{"formula": "monoclinic Y4SbP2Se", "sg": "P2/m, No. 10", "xc": "MACE-MPA-0 (machine-learned potential)", "min. optical phonon freq. at Γ (imag. as negative) [cm^-1]": 82.04}
{"formula": "rhombohedral AgSbF6", "sg": "R-3, No. 148", "xc": "HSE", "min. optical phonon freq. at Γ (imag. as negative) [cm^-1]": 34.72}